Simulation summary

HSE run on MgHg₂Zn₂Te₅ [No. 20] finished: unit cell volume = 1296 Å³, number of formula units Z = 4, volume per atom = 32.40 Å³
Stillinger-Weber (force field) run on Zn₄Hg₂Se₂TeS₃ [No. 5] finished: unit cell volume (24 atoms) = 576.0 Å³, volume per atom = 24.00 Å³